{"compound": "Mo4W3Nb", "space_group": "Pmmm", "method": "DFT (r2SCAN)", "energy above hull [meV/atom]": 5, "cohesive energy [eV/atom]": 6.66, "states at Fermi level [per eV per atom]": 0.46, "unenhanced Sommerfeld coefficient [mJ/(mol K²)]": 8.64, "density [g/cm³]": 13.35, "formation energy with spin-orbit coupling [eV/atom]": -0.049}
{"compound": "AgSn2GeTe4", "space_group": "P2/m", "method": "r2SCAN+rVV10", "energy above hull [meV/atom]": 20, "cohesive energy [eV/atom]": 3.19, "states at Fermi level [per eV per atom]": 0.25, "unenhanced Sommerfeld coefficient [mJ/(mol K²)]": 4.80, "density [g/cm³]": 6.89, "formation energy with spin-orbit coupling [eV/atom]": -0.164}
{"compound": "low-temperature Sn2Co3", "method": "DFT (r2SCAN)", "energy above hull [meV/atom]": 96, "cohesive energy [eV/atom]": 4.04, "states at Fermi level [per eV per atom]": 0.63, "unenhanced Sommerfeld coefficient [mJ/(mol K²)]": 7.45, "density [g/cm³]": 8.98, "formation energy with spin-orbit coupling [eV/atom]": 0.098, "measured": "Sn2Co3 (NiAs type, P63/mmc): formation enthalpy = -56.4 kJ/mol (298 K)"}
{"compound": "Ru3NbP2", "space_group": "Pmc21", "method": "DFT (r2SCAN)", "energy above hull [meV/atom]": 5, "cohesive energy [eV/atom]": 6.04, "states at Fermi level [per eV per atom]": 0.60, "unenhanced Sommerfeld coefficient [mJ/(mol K²)]": 8.46, "density [g/cm³]": 9.30}
{"compound": "Ag4Cu", "space_group": "C2/m", "method": "DFT (r2SCAN)", "energy above hull [meV/atom]": 45, "cohesive energy [eV/atom]": 3.03, "states at Fermi level [per eV per atom]": 0.27, "unenhanced Sommerfeld coefficient [mJ/(mol K²)]": 3.15, "density [g/cm³]": 10.19}
{"compound": "VHf2B2", "space_group": "P4/mbm", "method": "DFT (r2SCAN)", "energy above hull [meV/atom]": 15, "cohesive energy [eV/atom]": 6.63, "states at Fermi level [per eV per atom]": 0.32, "unenhanced Sommerfeld coefficient [mJ/(mol K²)]": 3.80, "density [g/cm³]": 10.78, "formation energy with spin-orbit coupling [eV/atom]": -0.680}
{"compound": "Zr3N2", "space_group": "Immm", "method": "DFT (r2SCAN)", "energy above hull [meV/atom]": 9, "cohesive energy [eV/atom]": 6.93, "states at Fermi level [per eV per atom]": 0.39, "unenhanced Sommerfeld coefficient [mJ/(mol K²)]": 4.60, "density [g/cm³]": 6.84}
{"compound": "BaAu5In", "space_group": "R-3m", "method": "DFT (r2SCAN)", "energy above hull [meV/atom]": 9, "cohesive energy [eV/atom]": 3.56, "states at Fermi level [per eV per atom]": 0.28, "unenhanced Sommerfeld coefficient [mJ/(mol K²)]": 4.62, "density [g/cm³]": 13.34, "formation energy with spin-orbit coupling [eV/atom]": -0.476}